First-principles data

r²SCAN predicts that Hf2CrCo3 (space group R-3m) has an average Bader charge of Hf of 1.32 e, an average Bader charge of Cr of -0.01 e and an average Bader charge of Co of -0.87 e.

GGA-PBEsol gives a F_O center (next to 2 Sn and 2 Zn) in Zn4HfSnO8 (space group P2/m, no. 10) (substitution level 1/16) a substitutional energy of 0.60 eV.

HSE06 predicts that the Al_Si-H_i associate in HfSiO4 (space group I4_1/amd, no. 141) has a net spin moment at charge +1 of 1 Bohr magnetons, a net spin moment at charge 0 of 0 Bohr magnetons and a net spin moment at charge -2 of 0 Bohr magnetons.

r2SCAN+rVV10 gives NaTl2PaSe4 (space group P2/m) an E_above_hull of 0.0 meV per atom, a cohesive energy Ec of 4.07 eV/atom, a mass density of 7.07 g/cm^3 and a heat of formation with spin-orbit effects included of -1.108 eV/atom.

r²SCAN predicts that KCu2VS4 (space group Ama2, no. 40) (temp. 300 K) has a phonon thermal conductivity in the a direction inside one 100 nm grain of 0.34 W m⁻¹ K⁻¹, a lattice thermal conductivity κL of an individual 100 nm crystallite along the b axis of 0.24 W m⁻¹ K⁻¹ and a phonon thermal conductivity in the c direction inside one 100 nm grain of 0.65 W m⁻¹ K⁻¹.

r2SCAN+U predicts that Mg2Cr2O7 (space group C2/m, no. 12) has a conduction-band density-of-states effective mass of 2.4 m_e, an electron effective density of states (Nc) at 300 K of 9.5e+19 cm^-3, a ΔE to next CB (same spin) of 0.04 eV, an energy separation to the opposite-spin conduction band minimum of 1.28 eV, a hole effective mass of 4.8 m_e and a hole density-of-states effective mass of 4.7 m_e.

r²SCAN gives Zr4GaC2S (space group P-6m2, no. 187) a principal EFG component Vzz at the S site of 2.87 ×10²¹ V/m², an asymmetry parameter η of the S EFG tensor of 0.00, a magnitude of e²qQ/h at the S site of 4.82 MHz and a S NQR frequency ν_NQR (highest line) of 2.41 MHz.

r2SCAN+U predicts that MnTa2(P2O7)3 (space group P2_1/c, no. 14) has a V/N of 13.6 Å3/atom.

r2SCAN+rVV10 shifted to the HSE06 gap predicts that GaAlP2S8 (space group P222, no. 16) has a refractive index in the long-wavelength limit of 2.09, an electronic dielectric constant of 4.37, a real part of the complex refractive index at 589 nm of 2.16, a double refraction at long wavelengths of 0.128, a birefringence at 589 nm of 0.139 and an Abbe no. of 23.

DD-r2SCANH gives Si3H12GaN (space group R3m, no. 160) a calculated minimum direct band gap of 7.538 eV.

r2SCAN+rVV10 with HSE06 band edges gives a F_Te center in Ga2GeTe (space group I-42d, no. 122) an ε(+/-) − Ev of 0.48 eV and an Ec − ε(+/-) of 0.65 eV.

rev-vdW-DF2 gives ZrPt3S8 (space group P-3m1, no. 164) (remark: doubtful: it includes the strain energy of another functional's geometry) an E_form of -0.71 eV/atom.